Calculated properties

LiLu2NbO6 (lithium lutetium niobium oxide) [#14] by MACE-MPA-0 (machine-learned potential) → cell volume 241.3 Å³, number of atoms in the cell 20, volume per atom 12.06 Å³
intermetallic Hf2PtAl3 [#194] by r2SCAN → volume of the unit cell 201.2 Å³, number of formula units Z 2, volume per atom 16.77 Å³
K2Ga2As3 (potassium gallium arsenide) [#14] by HSE06 → conventional cell volume (56 atoms) 1483 Å³, volume per atom 26.48 Å³
intermetallic Hf3TiAl3 [#183] by r2SCAN → unit cell volume 128.0 Å³, number of formula units Z 1